r2SCAN gives tetragonal Fe₄CoRh₃ (#123) an interband part of Im ε(ω) at a photon energy of 3 eV of 24 and an interband part of Im ε(ω) at a photon energy of 5 eV of 6.1.
r²SCAN+rVV10 gives rhombohedral Ca₂PI (#166) an electron effective mass in the ab plane of 0.45 m0 and an electron effective mass along c of 0.51 m0.